First-principles data

| crystal | symmetry | lab value | theory | result |
|---|---|---|---|---|
| trigonal FrAu3S2 | P-3m1, #164 | - | r2SCAN+rVV10 | energy above the convex hull 0.0 meV/atom; mass density 8.53 g/cm^3; DFT+SOC formation energy -0.483 eV per atom |
| cubic IrZn2 | Fm-3m, #225 | IrZn2 (phase not stated): band gap 0 eV (a metal, no gap) | N12-SX | theoretical bandgap energy 0.00 eV |
| LaBiO2Te | I4mm | - | DFT-r2SCAN | La-projected mean phonon frequency 129 cm-1; Bi-projected mean phonon frequency 86 cm-1; O-projected mean phonon frequency 345 cm-1; Te-projected mean phonon frequency 85 cm-1 |
| tetragonal CaMg8Al4 | I4/mmm, #139 | - | DFT-r2SCAN | unscreened plasma frequency 4.75 eV; rms Fermi velocity ⟨v_F²⟩^(1/2) 6.91 ×10⁵ m/s; electrical resistivity times electron MFP 16.4 ×10⁻¹⁶ Ω m²; ωp,min 4.14 eV; Drude plasma energy (maximum over directions) 5.79 eV; ρ × λ (best axis) 11.9 ×10⁻¹⁶ Ω m² |